Crystal; Symmetry; Functional; Remark; Result
Hf₄S₅; Cm; r²SCAN+rVV10; -; "cell volume V 1331 Å³; number of formula units Z 8; volume per atom 18.49 Å³"
Pt₂S₂Se₂Th; C2/c; r²SCAN+rVV10; -; "conventional cell volume 589.4 Å³; number of atoms in the cell 28"
BFO₃Pb₂; Cm; DFT-r2SCAN; -; unit-cell volume (14 atoms) 240.0 Å³
BaNi₂Zn₃; Cmcm; SevenNet-l3i5 (machine-learned potential); -; "cell volume (Z = 4) 437.4 Å³; volume per atom 18.23 Å³"
Ga2RuO5(O2); P1; r²SCAN+rVV10; -; "cell volume V (80 atoms) 927.2 Å³; volume per atom 11.59 Å³"
Ag₂CuS₄Sb; I-4; PET-OMAD-S (machine-learned potential); -; "volume of the conventional unit cell 346.8 Å³; number of atoms in the cell 16"
Ba5Hg; C2/m; SOGGA; -; "unit cell volume 589.1 Å³; number of atoms in the cell 12"
Sb2Se2Te; R-3m; HSE06+D3; -; cell volume (hexagonal axes, 15 atoms) 431.1 Å³
Fe₃Rh; P4/mmm; DFT-r2SCAN; -; "volume of the conventional unit cell (Z = 1) 50.28 Å³; volume per atom 12.57 Å³"
Ba2CdTe3; Pnma; r²SCAN+rVV10; -; "conventional cell volume 900.2 Å³; number of formula units Z 4; volume per atom 37.51 Å³"
MgO₂Zn; Cmmm; PET-OMat-S (machine-learned potential); -; volume of the conventional unit cell (16 atoms) 205.9 Å³
CdIn₄La₄Mg₄Zn₃; P-43m; DFT-r2SCAN; -; unit cell volume (16 atoms) 399.6 Å³
GeSe₄Sr₂; P2₁/m; vdW-DF2; -; cell volume V (Z = 2) 436.7 Å³
WSe3; P-421m; r²SCAN+D3(BJ); -; "unit cell volume 568.2 Å³; number of atoms in the cell 16"
Al₄GeNi₅; P4/mmm; MACE-MPA-0 (machine-learned potential); -; "unit cell volume 121.2 Å³; number of formula units Z 1"
TlCrMo2O8; P-3; DFT-r2SCAN; -; volume of the conventional unit cell (Z = 1) 198.6 Å³
Cl₆Li₂Zr; R-3; r²SCAN+rVV10; -; "cell volume (hexagonal axes, Z = 3) 602.9 Å³; volume per atom 22.33 Å³"
Be₄Ga₂Ge₃N₁₀Si; C2; r²SCANh; -; "unit cell volume 376.0 Å³; number of atoms in the cell 40"
theta-Al₂O₃; -; PET-MAD-S 1.6 (machine-learned potential); -; unit cell volume (Z = 4) 187.3 Å³
BiIn; P-6m2; DFT-HSE06; doubtful: it relaxed to a cell whose proportions differ from the given one's by over 8%; "volume of the conventional unit cell (Z = 1) 58.48 Å³; volume per atom 29.24 Å³"
hcp Cd; P63/mmc; DFT-PBE; -; "unit-cell volume 44.89 Å³; number of atoms in the cell 2"
O₂S; P2₁2₁2₁; r²SCAN+D3(BJ); doubtful: two programs disagree under rVV10; unit-cell volume (12 atoms) 206.5 Å³
Si₃Sn; Cm; GFN1-xTB (tight binding); -; "volume of the unit cell 193.0 Å³; number of atoms in the cell 8"
AgCuInSn; P3m1; DFT-PBEsol; -; "volume of the unit cell 82.95 Å³; number of formula units Z 1; volume per atom 20.74 Å³"